First-principles data

[PBEsol+DMFT] Zr2Ti3VO2 in Imm2, orthorhombic, [010] axis strained uniaxially by -3.6%: coefficient of the T-linear term in the electronic heat capacity = 14.464 mJ/(mol K²)
[r2SCAN+U+rVV10] Cs3FeBr5 in I4/mcm: vibrational entropy at 50 K = 127.8 J/(mol K), vibrational entropy at 100 K = 249.3 J/(mol K), vibrational entropy at 200 K = 392.4 J/(mol K), vibrational entropy at 298 K = 478.8 J/(mol K), vibrational entropy at 600 K = 634.5 J/(mol K), vibrational entropy at 1000 K = 748.8 J/(mol K)
[r2SCAN] Sc3Ag2Sn4 in C2/m, monoclinic: E_hull = 83 meV per atom, cohesive energy = 3.84 eV per atom, total density of states (TDOS) at E_F = 0.43 per eV per atom, unrenormalized Sommerfeld coefficient γ_0 = 9.09 mJ/(mol K²), D_calc = 6.68 g/cm³, formation energy with SOC = -0.408 eV per atom
[PBEsol+DMFT] Ba2VS2Se2 in I4/mmm: coefficient of the T-linear term in the electronic heat capacity = 25.550 mJ/(mol K²)
[PBEsol+DMFT] MgTiIrPt in I-4m2, tetragonal: coefficient of the T-linear term in the electronic heat capacity = 2.952 mJ/(mol K²)
[r2SCAN] Ti2NbMo in Cmcm, orthorhombic: E_hull = 41 meV per atom, cohesive energy = 5.39 eV per atom, total density of states (TDOS) at E_F = 1.15 per eV per atom, unrenormalized Sommerfeld coefficient γ_0 = 10.84 mJ/(mol K²), D_calc = 7.06 g/cm³
[r2SCAN] Sr4Fe3RuO12 in P4/mmm: E_hull = 5 meV per atom, cohesive energy = 5.33 eV per atom, total density of states (TDOS) at E_F = 0.03 per eV per atom, unrenormalized Sommerfeld coefficient γ_0 = 1.4 mJ/(mol K²), D_calc = 5.78 g/cm³
[r2SCAN, quasi-harmonic to first order, at constant pressure, with the electrons' part, if any] Cu3Mg2SbO6 in R-3c, rhombohedral: r2SCAN-calculated heat capacity Cp at 300 K = 230 J/(mol K)
[r2SCAN] La4Mg3Fe2 in P2/m: E_hull = 123 meV per atom, cohesive energy = 3.32 eV per atom, total density of states (TDOS) at E_F = 0.82 per eV per atom, unrenormalized Sommerfeld coefficient γ_0 = 17.37 mJ/(mol K²), D_calc = 4.89 g/cm³
[PBEsol+DMFT] YHfRuIr in I4/mmm, tetragonal: coefficient of the T-linear term in the electronic heat capacity = 4.000 mJ/(mol K²)
[r2SCAN+rVV10] BaAg2SiSe4 in I222: constant-volume heat capacity at 50 K = 94.4 J/(mol K), constant-volume heat capacity at 100 K = 144.0 J/(mol K), constant-volume heat capacity at 200 K = 176.8 J/(mol K), constant-volume heat capacity at 298 K = 188.0 J/(mol K), constant-volume heat capacity at 600 K = 196.8 J/(mol K), constant-volume heat capacity at 1000 K = 198.4 J/(mol K)
[r2SCAN] HfTi2Al3 in Cmmm, orthorhombic: E_hull = 38 meV per atom, cohesive energy = 4.84 eV per atom, total density of states (TDOS) at E_F = 0.61 per eV per atom, unrenormalized Sommerfeld coefficient γ_0 = 8.70 mJ/(mol K²), D_calc = 5.79 g/cm³, formation energy with SOC = -0.423 eV per atom
[r2SCAN] V2Pd9Bi in P4/mmm, tetragonal: E_hull = 12 meV per atom, cohesive energy = 4.30 eV per atom, total density of states (TDOS) at E_F = 0.68 per eV per atom, unrenormalized Sommerfeld coefficient γ_0 = 19.1 mJ/(mol K²), D_calc = 11.32 g/cm³, formation energy with SOC = -0.236 eV per atom
[r2SCAN] SrCuScSe2S in Cmcm, orthorhombic: constant-volume heat capacity at 50 K = 48.0 J/(mol K), constant-volume heat capacity at 100 K = 99.0 J/(mol K), constant-volume heat capacity at 200 K = 132.6 J/(mol K), constant-volume heat capacity at 298 K = 141.6 J/(mol K), constant-volume heat capacity at 600 K = 147.6 J/(mol K), constant-volume heat capacity at 1000 K = 148.8 J/(mol K)
[PBEsol+DMFT] WC-type niobium mononitride (NbN) in P-6m2, hexagonal, under an applied pressure of 5 GPa: coefficient of the T-linear term in the electronic heat capacity = 0.262 mJ/(mol K²); vs experimental value: NbN (phase not stated) at ambient pressure: Sommerfeld coefficient 2.6 mJ/(mol K²) (low-temperature specific heat)
[r2SCAN+rVV10] ThSnI6 in P-31c, trigonal: constant-volume heat capacity at 50 K = 140.0 J/(mol K), constant-volume heat capacity at 100 K = 179.2 J/(mol K), constant-volume heat capacity at 200 K = 193.6 J/(mol K), constant-volume heat capacity at 298 K = 196.8 J/(mol K), constant-volume heat capacity at 600 K = 199.2 J/(mol K), constant-volume heat capacity at 1000 K = 199.2 J/(mol K)
[r2SCAN+rVV10] CsUSeS in R3m, rhombohedral: E_hull = 21 meV per atom, cohesive energy = 4.81 eV per atom, total density of states (TDOS) at E_F = 0.11 per eV per atom, unrenormalized Sommerfeld coefficient γ_0 = 1.08 mJ/(mol K²), D_calc = 6.30 g/cm³, formation energy with SOC = -1.648 eV per atom
[r2SCAN+DMFT at 600 K with a fixed double counting] Ca3LaNi2 in C2/m, monoclinic: smaller of the magnetic-ion shares of the valence and conduction band edge states in DMFT, taken as 0 when no gap exists or a wide band sets it = 0.00 %, electronic heat capacity coefficient by DMFT = 11.82 mJ/(mol K²)
[r2SCAN] Y3RhIn5 in P-62m, hexagonal: E_hull = 0.0 meV per atom, cohesive energy = 4.03 eV per atom, total density of states (TDOS) at E_F = 0.32 per eV per atom, unrenormalized Sommerfeld coefficient γ_0 = 6.75 mJ/(mol K²), D_calc = 7.27 g/cm³
[r2SCAN] SrGaGe in P-6m2, hexagonal: E_hull = 20 meV per atom, cohesive energy = 3.45 eV per atom, total density of states (TDOS) at E_F = 0.34 per eV per atom, unrenormalized Sommerfeld coefficient γ_0 = 2.43 mJ/(mol K²), D_calc = 5.14 g/cm³
[PBEsol+DMFT] Zr2IrNiGe4 in Pm, monoclinic, [001] axis strained uniaxially by -1.5%: coefficient of the T-linear term in the electronic heat capacity = 6.384 mJ/(mol K²)
[PBEsol+DMFT] Ti2Se3 in R-3c, rhombohedral: coefficient of the T-linear term in the electronic heat capacity = 16.515 mJ/(mol K²)
[r2SCAN] La2PtZnIn in P21/m, monoclinic: E_hull = 54 meV per atom, cohesive energy = 4.30 eV per atom, total density of states (TDOS) at E_F = 0.56 per eV per atom, unrenormalized Sommerfeld coefficient γ_0 = 6.60 mJ/(mol K²), D_calc = 8.33 g/cm³, formation energy with SOC = -0.807 eV per atom
[PBEsol+DMFT] Pt2Au, (0001)-oriented slab, approximately 14 Å thick, {111} in cubic notation, with palladium replacing the outermost platinum: coefficient of the T-linear term in the electronic heat capacity = 7.107 mJ/(mol K²)
[PBEsol+DMFT] NiPtTe10 in C2/m, monoclinic: coefficient of the T-linear term in the electronic heat capacity = 14.16 mJ/(mol K²)
[r2SCAN+rVV10] NbV2Te6 in C2/m, monoclinic: E_hull = 65 meV per atom, cohesive energy = 4.00 eV per atom, total density of states (TDOS) at E_F = 0.43 per eV per atom, unrenormalized Sommerfeld coefficient γ_0 = 9.09 mJ/(mol K²), D_calc = 6.79 g/cm³, formation energy with SOC = -0.480 eV per atom
[r2SCAN] distrontium cuprate (Sr2CuO3) in Immm, orthorhombic: constant-volume heat capacity at 50 K = 21.6 J/(mol K), constant-volume heat capacity at 100 K = 63.0 J/(mol K), constant-volume heat capacity at 200 K = 109.8 J/(mol K), constant-volume heat capacity at 298 K = 128.4 J/(mol K), constant-volume heat capacity at 600 K = 144.0 J/(mol K), constant-volume heat capacity at 1000 K = 147.6 J/(mol K)
[r2SCAN, harmonic] Tb6Mg23 in Fm-3m, cubic: upper-to-lower edge frequency ratio of the lowest phonon band gap (r2SCAN, 1 if no gap) = 1.22, vibrational zero-point energy at the r²SCAN level = 31.5 meV per atom, vibrational contribution to the entropy at 298 K using the r²SCAN functional = 980 J/(mol K)
[r2SCAN] La2YInO6 in P21/c, monoclinic: vibrational entropy at 50 K = 20 J/(mol K), vibrational entropy at 100 K = 69 J/(mol K), vibrational entropy at 200 K = 166 J/(mol K), vibrational entropy at 298 K = 244 J/(mol K), vibrational entropy at 600 K = 402 J/(mol K), vibrational entropy at 1000 K = 525 J/(mol K)
[r2SCAN] TaNiIrPt in I-4m2: E_hull = 57 meV per atom, cohesive energy = 6.96 eV per atom, total density of states (TDOS) at E_F = 0.64 per eV per atom, unrenormalized Sommerfeld coefficient γ_0 = 6.08 mJ/(mol K²), D_calc = 18.17 g/cm³, formation energy with SOC = -0.607 eV per atom
[r2SCAN] LaRu2CP in Cmcm, orthorhombic: E_hull = 16 meV per atom, cohesive energy = 6.22 eV per atom, total density of states (TDOS) at E_F = 0.33 per eV per atom, unrenormalized Sommerfeld coefficient γ_0 = 3.85 mJ/(mol K²), D_calc = 8.16 g/cm³
[r2SCAN] Ca2Pt3Al9 in Cmcm, orthorhombic: vibrational entropy at 50 K = 24 J/(mol K), vibrational entropy at 100 K = 97 J/(mol K), vibrational entropy at 200 K = 251 J/(mol K), vibrational entropy at 298 K = 367 J/(mol K), vibrational entropy at 600 K = 596 J/(mol K), vibrational entropy at 1000 K = 771 J/(mol K)